Simulation summary

the orthorhombic RuAs2(010)/rhombohedral BiAlO3(11-20) heterojunction was studied in r2SCAN+rVV10 with HSE06 band edges, where its barrier height for holes going from the film to the substrate equals 1.49 eV.

Within r2SCAN+rVV10 with HSE06 band edges, the hexagonal MoSe2(0001)/tetragonal LuPO4(100) heterojunction is found to have a barrier height for holes going from the film to the substrate of 3.37 eV and a barrier height for electrons going from the substrate to the film of -3.52 eV.

the zinc-blende ZnTe(110)/chalcopyrite CuInTe2(110) heterojunction was studied in r2SCAN+rVV10, where its barrier height for holes going from the film to the substrate equals -0.52 eV.

the cubic SrF2(111)/tetragonal KAgO(110) heterojunction was studied in r2SCAN+rVV10 with HSE06 band edges, where its barrier height for holes going from the film to the substrate equals -4.57 eV and its barrier height for electrons going from the substrate to the film equals 1.54 eV.

Within r2SCAN+rVV10 with HSE06 band edges, the orthorhombic Bi2TeO6(110)/cubic BaO(100) heterojunction, fit 2 is found to have a barrier height for holes going from the film to the substrate of -1.37 eV and a barrier height for electrons going from the substrate to the film of -1.63 eV.

the hexagonal MoSe2(0001)/rhombohedral CuGaO2(11-20) heterojunction was studied in r2SCAN+rVV10 with HSE06 band edges, where its barrier height for holes going from the film to the substrate equals -0.03 eV and its barrier height for electrons going from the substrate to the film equals -1.07 eV.

the tetragonal ZnSnAs2(100)/cubic InP(100) heterojunction, fit 2 was studied in r2SCAN+rVV10 with HSE06 band edges (remark: not checked against measurements), where its barrier height for holes going from the film to the substrate equals 0.54 eV and its barrier height for electrons going from the substrate to the film equals -0.20 eV.

Within r2SCAN+rVV10 with HSE06 band edges, the orthorhombic InVO4(010)/rhombohedral MgAl2Se4(0001) heterojunction is found to have a barrier height for holes going from the film to the substrate of -3.78 eV and a barrier height for electrons going from the substrate to the film of -1.09 eV.

the tetragonal CuBSe2(101)/tetragonal Ga2AsP(112) [zincblende (110)] heterojunction was studied in r2SCAN+rVV10 with HSE06 band edges, where its barrier height for holes going from the film to the substrate equals 0.05 eV and its barrier height for electrons going from the substrate to the film equals 0.64 eV.

Within r2SCAN+rVV10 with HSE06 band edges, the β-KBiS2(10-11)/trigonal CaZn2P2(10-11) heterojunction is found to have a barrier height for holes going from the film to the substrate of -1.27 eV and a barrier height for electrons going from the substrate to the film of -1.07 eV.

Within r2SCAN+rVV10 with HSE06 band edges, the cubic CdTe(111)B/orthorhombic Ca2Ge(001) heterojunction, fit 2 is found to have a barrier height for holes going from the film to the substrate of -1.37 eV and a barrier height for electrons going from the substrate to the film of -0.770 eV.

the tetragonal WO3(001)/tetragonal NiSi3P4(100) heterojunction was studied in r2SCAN+rVV10 with HSE06 band edges, where its barrier height for holes going from the film to the substrate equals -2.07 eV and its barrier height for electrons going from the substrate to the film equals -1.32 eV.